First-principles data

[r²SCAN] C₂NbSe₂V₂ (space group P3̄m1, no. 164): ρ = 6.28 g/cm^3, energy relative to competing phases = 155 meV per atom, cohesive energy = 5.81 eV atom⁻¹, electronic density of states at the Fermi level N(EF) = 0.31 per eV per atom